Calculated properties

Within r2SCAN meta-GGA, VPd5 in Cmmm is found to have an atomic volume of 14.7 Å^3/atom.

K2Ca2US6 in C2/m was studied in r2SCAN+rVV10, where its minimum uranium–sulfur bond distance d_min equals 2.56 Å, its minimum calcium–sulfur bond distance d_min equals 2.81 Å and its minimum potassium–sulfur bond distance d_min equals 3.16 Å.

Within r2SCAN meta-GGA, Ag3AsS4 in I-42m is found to have a m*_DOS (electrons) of 0.17 m_e, a conduction-band effective DOS at room temperature of 1.7e+18 cm⁻³, an energy separation between the two lowest conduction bands of 1.91 eV, a m_h* of 1.1 m_e, a valence band DOS mass of 4.4 m_e and an effective DOS N_v (T = 300 K) of 2.3e+20 cm⁻³.

Ba4Gd2Cd3S10 in Cmc21 was studied in r2SCAN+rVV10, where its F_vib(50 K) equals 28 meV/atom, its F_vib(100 K) equals 23 meV/atom, its F_vib(200 K) equals 2 meV/atom, its F_vib(298 K) equals -31 meV/atom, its F_vib(600 K) equals -175 meV/atom and its F_vib(1000 K) equals -425 meV/atom.

Within r2SCAN with HSE06 band edges, a substitutional silicon impurity at the vanadium site in YVO4 in I41/amd (remark: further charges may be stable) is found to have an acceptor ionization energy (0/1-) of 1.55 eV and an acceptor level (0/1-) below E_c of 2.94 eV.

AgHg2AlS4 in I-42m was studied in r2SCAN meta-GGA, where its energy above the hull (EAH) equals 22 meV/atom, its cohesive energy equals 2.96 eV atom⁻¹, its crystal density equals 5.86 g/cc and its SOC-corrected formation energy equals -0.561 eV atom⁻¹.

RbAu2PS4 in I222 was studied in r2SCAN+rVV10 shifted to the HSE06 gap, where its refractive index at 589 nm for light polarized along a equals 2.60, its index of refraction along b at a wavelength of 589 nm equals 2.47 and its n (E ∥ c, λ = 589 nm) equals 2.41.

ordered W0.5Mo0.5Se2 in P-6m2 (carriers: holes) was studied in HSE06 with spin-orbit coupling where it matters, at 300 K, where its hole density-of-states effective mass (HSE06) equals 0.75 m_e.

Ti2BiSb3 in Fmm2 was studied in HSE06 hybrid DFT (remark: doubtful: it includes the strain energy of another functional's geometry), where its E_form equals -0.39 eV atom⁻¹.

Cs4Ca3H10 in I4/mmm was studied in HSE06 hybrid DFT, where its calculated min. direct gap equals 4.10 eV and its calculated E_g^SOC equals 4.10 eV.

Within r2SCAN meta-GGA, BaCaCuGe3 in Fmmm is found to have an imaginary part of the interband dielectric function at 0.5 eV of 24, an imaginary part of the interband dielectric function at 0.75 eV of 19, an imaginary part of the interband dielectric function at 1 eV of 11, an imaginary part of the interband dielectric function at 1.25 eV of 13, an imaginary part of the interband dielectric function at 1.5 eV of 13 and an imaginary part of the interband dielectric function at 2 eV of 17.

Within r2SCAN + SOC, electrons in pre-perovskite PbTiO3 in I4/m is found to have a thermopower at room temperature for a doping level of 1e+18 cm⁻³ of -528 μV K⁻¹, a thermopower at room temperature for a doping level of 1e+19 cm⁻³ of -332 μV K⁻¹, a thermopower at room temperature for a doping level of 1e+20 cm⁻³ of -151 μV K⁻¹ and a thermopower at room temperature for a doping level of 1e+21 cm⁻³ of -30 μV K⁻¹.

The 119Sn Mössbauer parameters of ScNiSn in Pnma was studied in r2SCAN meta-GGA, where its Sn isomer shift δ (vs. CaSnO3 or SnO2) equals 1.61 mm/s, its Sn quadrupole splitting equals -0.98 mm/s, its principal EFG component V_zz at the Sn site equals 11.8 ×10²¹ V/m² and its electric field gradient asymmetry η at the tin nucleus equals 0.15.

Mg3GaC in Pm-3m was studied in SevenNet-l3i5 (machine-learned potential), where its longitudinal acoustic velocity (polycrystalline average) equals 5.936 km/s, its polycrystalline transverse sound velocity equals 3.190 km/s and its θ_D^el equals 411.1 K.

Within r2SCAN meta-GGA, TiPtGa in P63/mmc is found to have an unscreened free-electron (Drude) plasma energy of 3.59 eV, an unscreened plasma energy (minimum over polarisation directions) of 3.50 eV, a −ε_1/ε_2 at 633 nm of 0.02, a fraction of incident sunlight absorbed by an opaque specimen of 42 %, a light transmittance τ_v of a 10 nm layer of 26 % and an average interband ε₂ between 800 and 2500 nm of 36.

Within r2SCAN+SOC, Au3Cu2In in P-6m2 (remark: doubtful) is found to have an electronic density of states near the Fermi level (within about 0.2 eV) of 0.255 states/eV per atom.